crystal; symmetry; case; theory; result
Mg2CdZnO4; R-3m; -; r2SCAN; volume 10.3 Å³/atom
BaCa2PuCl8; P2/m; -; r²SCAN+rVV10; magnetisation 0.19 T
4H-carborundum; -; carbon-vacancy-assisted migration of carbon-site boron, -1 charge state; HSE06; "migration barrier (within the (0 0 1) plane) 4.17 eV; top of the highest hop in which the guest moves 3.31 eV"
MgRh2IrO6; R3; -; r2SCAN; "elastic constant (C11) 337 GPa; elastic constant (C12) 169 GPa; elastic constant (C13) 177 GPa; elastic constant (C33) 261 GPa; elastic constant (C44) 129 GPa; elastic constant (C14) -10.4 GPa"